Computed values

* 4H-SiC crystal grown in hydrogen (10^0 bar, 1700 °C, anion share 1) with Al incorporated at 10^19.55 cm⁻³: VASP (PBEsol with hybrid band edges) (remark: hydrogen from H2 or its compound with the anion, whichever gives it the lower chemical potential) log10 of the hole concentration in cm⁻³ 17.11, acceptor ionization energy 0.354 eV, log10 of the compensating charge density in cm⁻³ 16.72, solute supersaturation Δμ -0.0596 eV